At the HSE06 level, Cd7Se6Te (R3m) shows a volume of the conventional unit cell (hexagonal axes) of 1254 Å³ and a number of atoms in the cell of 42. At the PBE+U level, K4CuFeF8 (P4/mmm) shows a volume of the conventional unit cell (14 atoms) of 229.9 Å³. According to r2SCAN+D4, SrAg5In (I-4m2) has a volume of the conventional unit cell (14 atoms) of 289.6 Å³. At the rSCAN level, Cu3SbS4 (I-43m) shows a volume of the conventional unit cell of 286.9 Å³ and a number of formula units Z of 2. According to HSE06, ScSnO2 (C2/m) has a volume of the conventional unit cell (Z = 2) of 118.6 Å³. At the MACE-MPA-0 (machine-learned potential) level, Pb3HfTi2O9 (Cmmm) shows a volume of the conventional unit cell of 397.3 Å³ and a number of formula units Z of 2. According to PBEsol, TiHf2Si6 (C222) has a volume of the conventional unit cell of 273.5 Å³ and a number of atoms in the cell of 18. According to PET-OMat-S (machine-learned potential), cementite (Fe3C) (Pnma) has a volume of the conventional unit cell (Z = 4) of 150.9 Å³. At the TM level, Ba2CuAu (R3m) (remark: doubtful: the cell isn't fully relaxed) shows a volume of the conventional unit cell (hexagonal axes, Z = 3) of 436.3 Å³. According to HSE06, aluminum chloride (R-3c) has a volume of the conventional unit cell (hexagonal axes, 24 atoms) of 493.6 Å³. According to PBEsol, Pb3Mg3Se2Te4 (Cm) has a volume of the conventional unit cell (Z = 2) of 830.8 Å³. According to r2SCAN, ScCu2 (Imma) has a volume of the conventional unit cell of 183.9 Å³ and a number of formula units Z of 4. According to SCAN+rVV10, HfAuZn2 (Fm-3m) has a volume of the conventional unit cell (16 atoms) of 249.0 Å³. According to MACE-MPA-0 (machine-learned potential), TaRh (Pmma) has a volume of the conventional unit cell (4 atoms) of 63.89 Å³. At the PBEsol level, La2MnCoSi6 (Amm2) shows a volume of the conventional unit cell of 333.3 Å³ and a number of atoms in the cell of 20. At the SevenNet-0 (machine-learned potential) level, Ba4Pd4TeSe3 (Imm2) shows a volume of the conventional unit cell of 664.6 Å³ and a number of formula units Z of 2. At the r2SCAN level, La2CrIr3P4 (P-4m2) shows a volume of the conventional unit cell (Z = 1) of 172.4 Å³ and a volume per atom of 17.24 Å³. According to rVV10, PdSe2 (Pa-3) has a volume of the conventional unit cell (12 atoms) of 254.3 Å³. At the PBEsol level, Be2Zn2TeS3 (Cm) shows a volume of the conventional unit cell (16 atoms) of 298.7 Å³ and a volume per atom of 18.67 Å³. At the PET-OMAD-S (machine-learned potential) level, MgScGa (Pnma) shows a volume of the conventional unit cell (Z = 4) of 234.7 Å³ and a volume per atom of 19.56 Å³. At the r2SCAN level, Sn7Se4Te3 (R3m) shows a volume of the conventional unit cell (hexagonal axes) of 1231 Å³ and a number of formula units Z of 3. According to HSE06+D3(BJ), C6H21AlN3P (Cc) has a volume of the conventional unit cell (128 atoms) of 1139 Å³. At the r2SCAN+rVV10 level, TlYIn2I6 (R3) shows a volume of the conventional unit cell (hexagonal axes) of 1328 Å³, a number of atoms in the cell of 30 and a volume per atom of 44.25 Å³. At the r2SCAN level, Cr2MoMn (R-3m) (remark: doubtful) shows a volume of the conventional unit cell (hexagonal axes) of 161.7 Å³, a number of formula units Z of 3 and a volume per atom of 13.48 Å³. At the r2SCAN level, CsTl2NbTe4 (I-42m) shows a volume of the conventional unit cell of 651.9 Å³, a number of atoms in the cell of 16 and a volume per atom of 40.75 Å³. At the r2SCAN+rVV10 level, NaScPuCl6 (P-31c) shows a volume of the conventional unit cell (18 atoms) of 473.8 Å³. At the r2SCAN level, Al3GaP4 (P-43m) shows a volume of the conventional unit cell (8 atoms) of 163.6 Å³. At the r2SCAN level, CaMg3AlO4N (R3m) shows a volume of the conventional unit cell (hexagonal axes, 30 atoms) of 299.1 Å³ and a volume per atom of 9.970 Å³. According to r2SCAN+rVV10, Bi3ScS6 (R-3) has a volume of the conventional unit cell (hexagonal axes, 60 atoms) of 1563 Å³. At the SevenNet-0 (machine-learned potential) level, V4N (Pm-3m) shows a volume of the conventional unit cell of 58.47 Å³, a number of formula units Z of 1 and a volume per atom of 11.69 Å³. At the r2SCAN level, TiAuIn (P6_3/mmc) shows a volume of the conventional unit cell of 110.7 Å³ and a number of formula units Z of 2. According to CHGNet 0.3.0 (machine-learned potential), EuI3O9 (P2_1/c) has a volume of the conventional unit cell (Z = 4) of 845.8 Å³.